Computed values

CsKI2 [P4/mmm] / PET-OMAD-S (machine-learned potential) / volume of the conventional unit cell: 201.2 Å³ / number of formula units Z: 1
V [Pm-3n] / r²SCAN+SOC / volume of the conventional unit cell: 108.0 Å³ / number of atoms in the cell: 8
rhombohedral La2Rh3Cd [R-3m, no. 166] / DFT-r2SCAN / volume of the conventional unit cell (hexagonal axes, 18 atoms): 363.3 Å³
tetragonal Na2H4InO4Cl [P4/nmm, no. 129] / DFT-PBEsol / volume of the conventional unit cell (Z = 2): 315.1 Å³ / volume per atom: 13.13 Å³
TlI [I41/a] / DFT-PBE / volume of the conventional unit cell (Z = 16): 1407 Å³
tetragonal ZnCdTe2 [P-4m2, no. 115] / PBEsol+D3(BJ) / volume of the conventional unit cell: 121.7 Å³ / number of formula units Z: 1 / volume per atom: 30.43 Å³
orthorhombic ordered Ti0.5Hf0.5 [Pmm2, no. 25] / BLYP / volume of the conventional unit cell (6 atoms): 122.0 Å³
monoclinic RbCoW2O8 [C2/m, no. 12] / PBE+U / volume of the conventional unit cell (24 atoms): 450.5 Å³
tetragonal indium bismuthide [P4/nmm, no. 129] / DFT-r2SCAN (remark: doubtful: it relaxed to a cell whose proportions differ from the given one's by over 8%) / volume of the conventional unit cell (4 atoms): 126.4 Å³
cubic RhNiZn2 [Fm-3m, no. 225] / PET-OMat-S (machine-learned potential) / volume of the conventional unit cell: 207.6 Å³ / number of formula units Z: 4
cubic KLi3 [Fm-3m, no. 225] / DFT-PBEsol / volume of the conventional unit cell: 511.5 Å³ / number of formula units Z: 4
monoclinic NiFe2S2 [C2, no. 5] / r²SCAN+rVV10 / volume of the conventional unit cell (Z = 2): 143.5 Å³
rhombohedral Sc3InN4 [R-3m, no. 166] / DFT-PBEsol / volume of the conventional unit cell (hexagonal axes): 276.9 Å³ / number of formula units Z: 3
triclinic Sn3SiS4Se4 [P1, no. 1] / MACE-MPA-0 (machine-learned potential) / volume of the conventional unit cell: 355.4 Å³ / number of formula units Z: 1
α-cristobalite silicon dioxide [P4_12_12, no. 92] / DFT-r2SCAN / volume of the conventional unit cell (12 atoms): 172.6 Å³
high-pressure uranium(VI) oxide / DFT-HSE06 / volume of the conventional unit cell: 220.0 Å³ / number of atoms in the cell: 16
monoclinic Mo3VSe7Te [Cm, no. 8] / rVV10 / volume of the conventional unit cell (Z = 2): 521.0 Å³
ZnCd3S4 [Pm-3m] / DFT-PBEsol / volume of the conventional unit cell (8 atoms): 151.3 Å³
orthorhombic Y3Hf3CoHg2 [Amm2, no. 38] / PET-OMat-S (machine-learned potential) / volume of the conventional unit cell (18 atoms): 427.0 Å³
monoclinic In3Ga3S2Te4 [Cm, no. 8] / r²SCAN+D3(BJ) / volume of the conventional unit cell (24 atoms): 740.6 Å³
tetragonal Ni2CuIn [P4/mmm, no. 123] / DFT-r2SCAN / volume of the conventional unit cell (4 atoms): 51.63 Å³
tetragonal NbAg4 [I4/m, no. 87] / vdW-DF2 / volume of the conventional unit cell (10 atoms): 195.5 Å³
orthorhombic La3SiTe2 [Fddd, no. 70] / r²SCAN+rVV10 / volume of the conventional unit cell: 3149 Å³ / number of atoms in the cell: 96
Ho2RuB6 [Pbam] / DFT-r2SCAN / volume of the conventional unit cell (36 atoms): 379.4 Å³ / volume per atom: 10.54 Å³